Computed values

r2SCAN+rVV10 gives Ba2GeSb4S10 (space group P42/mbc) a mean Bader charge (Ba) of 1.54 e, a mean Bader charge (Ge) of 1.41 e, a mean Bader charge (Sb) of 1.25 e and a mean Bader charge (S) of -0.95 e.

DFT-r2SCAN predicts that Zn8AuCa3 (space group R3m) has a mean Bader charge (Ca) of 1.30 e, a mean Bader charge (Au) of -0.91 e and a mean Bader charge (Zn) of -0.38 e.

DFT-r2SCAN gives AcCeSbO2 (space group I4mm) a mean Bader charge (Ce) of 2.03 e, a mean Bader charge (Ac) of 2.07 e, a mean Bader charge (Sb) of -1.37 e and a mean Bader charge (O) of -1.37 e.

r2SCAN+rVV10 gives ZnGdKSe3 (space group Cmcm) a mean Bader charge (K) of 0.83 e, a mean Bader charge (Gd) of 1.86 e, a mean Bader charge (Zn) of 0.71 e and a mean Bader charge (Se) of -1.13 e.

DFT-r2SCAN predicts that Mo2Tl3NaO8 (space group P-3m1) has a mean Bader charge (Na) of 0.90 e, a mean Bader charge (Tl) of 0.81 e, a mean Bader charge (Mo) of 2.66 e and a mean Bader charge (O) of -1.08 e.

DFT-r2SCAN predicts that NbMnPd14 (space group P4/mmm) has a mean Bader charge (Nb) of 1.58 e, a mean Bader charge (Mn) of 0.99 e and a mean Bader charge (Pd) of -0.18 e.

DFT-r2SCAN predicts that holmium monosilicate (Ho2SiO5) (space group P21/c) has a mean Bader charge (Ho) of 2.24 e, a mean Bader charge (Si) of 3.31 e and a mean Bader charge (O) of -1.56 e.

DFT-r2SCAN predicts that Cu3BaS3 (space group R-3) has a mean Bader charge (Ba) of 1.40 e, a mean Bader charge (Cu) of 0.54 e and a mean Bader charge (S) of -1.01 e.

DFT-r2SCAN gives Al4Na14O13 (space group P21/c) a mean Bader charge (Na) of 0.85 e, a mean Bader charge (Al) of 2.53 e and a mean Bader charge (O) of -1.70 e.

DFT-r2SCAN predicts that Sc2MnS4 (space group C2/m) has a mean Bader charge (Mn) of 1.30 e, a mean Bader charge (Sc) of 1.86 e and a mean Bader charge (S) of -1.26 e.

DFT-r2SCAN gives ZnPd6Mg5 (space group Immm) a mean Bader charge (Mg) of 1.59 e, a mean Bader charge (Pd) of -1.38 e and a mean Bader charge (Zn) of 0.32 e.

DFT-r2SCAN predicts that Ca2Pd5Cu2Ge (space group P4/mbm) has a mean Bader charge (Ca) of 1.38 e, a mean Bader charge (Pd) of -0.55 e, a mean Bader charge (Cu) of -0.08 e and a mean Bader charge (Ge) of 0.12 e.

DFT-r2SCAN predicts that Zn2Ir2W (space group Cmmm) has a mean Bader charge (W) of 1.07 e, a mean Bader charge (Ir) of -0.83 e and a mean Bader charge (Zn) of 0.30 e.

r2SCAN+rVV10 predicts that AgPd2Te4 (space group P2/m) has a mean Bader charge (Ag) of 0.21 e, a mean Bader charge (Pd) of -0.15 e and a mean Bader charge (Te) of 0.02 e.

r2SCAN+rVV10 predicts that Ta2WSeS5 (space group Cm) has a mean Bader charge (Ta) of 1.82 e, a mean Bader charge (W) of 1.40 e, a mean Bader charge (Se) of -0.67 e and a mean Bader charge (S) of -0.88 e.

DFT-r2SCAN gives GaAuLa4N (space group Cmcm) a mean Bader charge (La) of 1.40 e, a mean Bader charge (Au) of -1.99 e, a mean Bader charge (Ga) of -1.77 e and a mean Bader charge (N) of -1.81 e.

r2SCAN+rVV10 predicts that phosphorus (P) (space group P-3m1) has a mean Bader charge (P) of 0.00 e.

DFT-r2SCAN predicts that Ag3NiY2 (space group Pmm2) has a mean Bader charge (Y) of 1.67 e, a mean Bader charge (Ni) of -0.86 e and a mean Bader charge (Ag) of -0.83 e.

DFT-r2SCAN predicts that Rb5F6 (space group C2/m) has a mean Bader charge (Rb) of 0.90 e and a mean Bader charge (F) of -0.75 e.

r2SCAN+rVV10 predicts that CeLiSb2 (space group P4/nmm) has a mean Bader charge (Li) of 0.85 e, a mean Bader charge (Ce) of 1.50 e and a mean Bader charge (Sb) of -1.17 e.

DFT-r2SCAN predicts that Zr2FeS4 (space group Cm) has a mean Bader charge (Fe) of 0.71 e, a mean Bader charge (Zr) of 2.00 e and a mean Bader charge (S) of -1.18 e.

DFT-r2SCAN gives Zn9Ir4Zr11 (space group Cmmm) a mean Bader charge (Zr) of 1.34 e, a mean Bader charge (Ir) of -1.99 e and a mean Bader charge (Zn) of -0.76 e.

r2SCAN+rVV10 gives Ba4SbAs2 (space group I-42d) a mean Bader charge (Ba) of 1.26 e, a mean Bader charge (Sb) of -1.62 e and a mean Bader charge (As) of -1.71 e.

r2SCAN+rVV10 predicts that Er2Cs3I9 (space group P63/mmc) has a mean Bader charge (Cs) of 0.85 e, a mean Bader charge (Er) of 1.87 e and a mean Bader charge (I) of -0.70 e.